DFT results

| compound | space group | method | formation energy [eV atom⁻¹] | experiment |
|---|---|---|---|---|
| lanthanum cobalt platinum arsenide (La2CoPt3As4) | #115 | r²SCAN | -0.97 | - |
| NaSrScF6 | P312 | r²SCAN | -3.97 | - |
| gallium antimonide-I | - | r2SCAN-L | -0.21 | formation enthalpy -43.9 kJ/mol (zincblende, 300 K) |
| Ti4O7 | P1 | r2SCAN+U | -3.24 | Ti4O7 (P-1): formation enthalpy -3389.6 kJ/mol (298 K) |
| intermetallic Ca3Mg2Pd3 | #193 | r²SCAN | -0.58 | - |
| lanthanum yttrium molybdenum oxide (LaY3Mo4O14) | #2 | r2SCAN+U | -2.95 | - |
| CsLaSTe | #160 | r²SCAN | -1.96 | - |
| C15H11ClO2 | #4 | r2SCAN+rVV10 | -0.14 | - |